First-principles data

- CuAl2-type Zr<sub>2</sub>Fe, NSP calculation: r2SCAN calculated density 7.10 g/cm^3, cohesive energy (E<sub>coh</sub>) 5.30 eV/atom, N(E<sub>F</sub>) 0.791 per eV per atom
- VSe<sub>5</sub> in No. 5: r²SCAN+rVV10 calculated density 5.02 g/cm^3, formation energy ΔE<sub>cp</sub> relative to the most competing phases 101 meV atom⁻¹, cohesive energy (E<sub>coh</sub>) 3.41 eV/atom
- ScAl3O6 in Cc: r2SCAN calculated density 3.68 g/cm^3, formation energy ΔE<sub>cp</sub> relative to the most competing phases 93 meV atom⁻¹, cohesive energy (E<sub>coh</sub>) 6.54 eV/atom
- melt-quenched amorphous YO<sub>x</sub>N<sub>y</sub> (N/(N+O) = 0.07): r²SCAN+rVV10 (remark: a learned potential made the glass) mass density (ρ) 5.019 g/cm^3, Young's modulus 111 GPa, ⟨CN_cation⟩ 5.88, average nearest-neighbor bond length 2.284 Å, formation energy per atom (E<sub>form</sub>) -3.62 eV/atom
- Zn<sub>4</sub>As<sub>2</sub>Se in No. 137: r²SCAN+rVV10 calculated density 5.65 g/cm^3, formation energy ΔE<sub>cp</sub> relative to the most competing phases 14 meV atom⁻¹, cohesive energy (E<sub>coh</sub>) 2.59 eV/atom
- CuGePSe in R3m: r2SCAN calculated density 5.02 g/cm^3, formation energy ΔE<sub>cp</sub> relative to the most competing phases 24 meV atom⁻¹, cohesive energy (E<sub>coh</sub>) 3.62 eV/atom, N(E<sub>F</sub>) 0.12 per eV per atom
- strontium pyrotantalate in No. 14: r2SCAN calculated density 7.02 g/cm^3, formation energy ΔE<sub>cp</sub> relative to the most competing phases -12 meV atom⁻¹, cohesive energy (E<sub>coh</sub>) 6.91 eV/atom
- BaBiO3 in P-1: PBEsol calculated density 7.17 g/cm^3, formation energy ΔE<sub>cp</sub> relative to the most competing phases 84 meV atom⁻¹; vs experiment: BaBiO3 (orthorhombic): density = 7.88 g/cm³
- melt-quenched amorphous S<sub>29</sub>Sb<sub>59</sub>Te<sub>12</sub>: r²SCAN+rVV10 (remark: a learned potential made the glass) mass density (ρ) 5.233 g/cm^3, Young's modulus 23.663 GPa, average CN 2.720, average nearest-neighbor bond length 2.728 Å, formation energy per atom (E<sub>form</sub>) -0.039 eV/atom
- Ru<sub>2</sub>Cu in No. 139: r2SCAN calculated density 11.28 g/cm^3, mean nearest-neighbour distance 2.588 Å, a 2.714 Å, c-axis lattice parameter 10.62 Å, average of the 12 shortest interatomic distances from the Cu site 2.661 Å
- Mo<sub>3</sub>GaSi<sub>5</sub> in No. 42: r2SCAN calculated density 6.72 g/cm^3, formation energy ΔE<sub>cp</sub> relative to the most competing phases 42 meV atom⁻¹, cohesive energy (E<sub>coh</sub>) 5.16 eV/atom, N(E<sub>F</sub>) 0.36 per eV per atom
- Sc2TaMn in Imm2: r2SCAN calculated density 7.321 g/cm^3, mean nearest-neighbour distance 2.597 Å, a 3.231 Å, length of lattice vector b 4.822 Å, c-axis lattice parameter 9.487 Å, average of the 8 shortest interatomic distances from the Mn site 2.727 Å
- Al<sub>5</sub>As<sub>3</sub>S<sub>3</sub> in No. 24: r²SCAN+rVV10 calculated density 3.08 g/cm^3, formation energy ΔE<sub>cp</sub> relative to the most competing phases 47 meV atom⁻¹, cohesive energy (E<sub>coh</sub>) 4.23 eV/atom
- FePtGa<sub>2</sub> in No. 123: PBEsol calculated density 12.32 g/cm^3, mean nearest-neighbour distance 2.587 Å, a 4.016 Å, c-axis lattice parameter 3.263 Å, average of the 8 shortest interatomic distances from the Pt site 2.587 Å
- melt-quenched amorphous Zr<sub>0.87</sub>Ti<sub>0.13</sub>O<sub>2</sub>: r²SCAN+rVV10 (remark: a learned potential made the glass) mass density (ρ) 5.375 g/cm^3, Young's modulus 143.245 GPa, ⟨CN_cation⟩ 6.530, average nearest-neighbor bond length 2.117 Å, formation energy per atom (E<sub>form</sub>) -3.613 eV/atom
- Sc<sub>3</sub>BiTe<sub>5</sub>Se in No. 11: r2SCAN calculated density 5.785 g/cm^3, mean nearest-neighbour distance 2.861 Å, a 12.24 Å, length of lattice vector b 4.213 Å, c-axis lattice parameter 12.82 Å, lattice angle β of the conventional cell 112.9 deg
- Li2Ti2VN5 in Ama2: r2SCAN calculated density 3.98 g/cm^3, formation energy ΔE<sub>cp</sub> relative to the most competing phases 45 meV atom⁻¹, cohesive energy (E<sub>coh</sub>) 5.44 eV/atom
- melt-quenched amorphous Hf<sub>0.77</sub>La<sub>0.18</sub>Ba<sub>0.05</sub>O<sub>1.86</sub>: r²SCAN+rVV10 (remark: a learned potential made the glass) mass density (ρ) 8.46 g/cm^3
- amorphous Zr37La34Al29 oxide: r²SCAN+rVV10 (remark: a learned potential made the glass) mass density (ρ) 5.271 g/cm^3, Young's modulus 115.844 GPa, ⟨CN_cation⟩ 6.140, average nearest-neighbor bond length 2.216 Å, formation energy per atom (E<sub>form</sub>) -3.598 eV/atom
- amorphous Si86Y14 oxynitride with 9% N: a learned potential mass density (ρ) 2.701 g/cm^3, number density of atoms 70.390 atoms/nm³, ⟨CN_cation⟩ 4.274
- tribarium dinitride in No. 167: r2SCAN calculated density 5.52 g/cm^3, cohesive energy (E<sub>coh</sub>) 3.64 eV/atom; vs experiment: Ba3N2 (phase not stated): density = 4.783 g/cm³ (298 K)
- Ca<sub>2</sub>Zr<sub>10</sub>Bi<sub>2</sub>N<sub>5</sub> in No. 119: r2SCAN calculated density 6.75 g/cm^3, formation energy ΔE<sub>cp</sub> relative to the most competing phases 22 meV atom⁻¹, cohesive energy (E<sub>coh</sub>) 6.00 eV/atom, N(E<sub>F</sub>) 0.47 per eV per atom
- oP10-chromium tetraboride: r2SCAN calculated density 4.34 g/cm^3, formation energy ΔE<sub>cp</sub> relative to the most competing phases -61 meV atom⁻¹, cohesive energy (E<sub>coh</sub>) 5.92 eV/atom, N(E<sub>F</sub>) 0.07 per eV per atom; vs experiment: density = 4.25 g/cm³ (theoretical density)
- BaSr4Mg in P4/mmm: r2SCAN calculated density 2.73 g/cm^3
- Be<sub>2</sub>Zn<sub>2</sub>SeS<sub>3</sub> in No. 5: r2SCAN calculated density 3.842 g/cm^3, mean nearest-neighbour distance 2.187 Å, a 11.48 Å, length of lattice vector b 5.219 Å, c-axis lattice parameter 5.226 Å, lattice angle β of the conventional cell 116.6 deg
- CrRu<sub>3</sub>Si<sub>4</sub> in No. 4: r2SCAN calculated density 7.53 g/cm^3, cohesive energy (E<sub>coh</sub>) 5.68 eV/atom, N(E<sub>F</sub>) 0.347 per eV per atom
- NiAs-type nickel bismuthide in No. 194: PBEsol calculated density 11.79 g/cm^3, formation energy ΔE<sub>cp</sub> relative to the most competing phases 4 meV atom⁻¹, N(E<sub>F</sub>) 0.65 per eV per atom
- La<sub>3</sub>Ta<sub>2</sub>N<sub>6</sub> in No. 139: r2SCAN calculated density 8.57 g/cm^3, formation energy ΔE<sub>cp</sub> relative to the most competing phases -148 meV atom⁻¹, cohesive energy (E<sub>coh</sub>) 6.76 eV/atom, N(E<sub>F</sub>) 0.16 per eV per atom
- Bi3Sb in R3m: vdW-DF-cx calculated density 9.26 g/cm^3, N(E<sub>F</sub>) 0.09 per eV per atom
- Au2Ga in Pnma: r2SCAN (remark: doubtful: the cells may differ in a second way, such as a distortion that only some of them made, so their differences needn't come from the stated change) calculated density 14.59 g/cm^3, mean nearest-neighbour distance 2.594 Å, a 7.067 Å, length of lattice vector b 3.423 Å, c-axis lattice parameter 8.725 Å, average distance d<sub>avg</sub> from Ga to the 9 nearest atoms 2.833 Å
- CaRhAl4Si2 in P4/mmm: r2SCAN calculated density 3.589 g/cm^3, mean nearest-neighbour distance 2.543 Å, a 4.121 Å, c-axis lattice parameter 8.369 Å, average of the 16 shortest interatomic distances from the Ca site 3.300 Å
- UAu<sub>4</sub>Ge<sub>2</sub> in No. 65: r2SCAN calculated density 14.29 g/cm^3, formation energy ΔE<sub>cp</sub> relative to the most competing phases 50 meV atom⁻¹, cohesive energy (E<sub>coh</sub>) 4.06 eV/atom, N(E<sub>F</sub>) 0.33 per eV per atom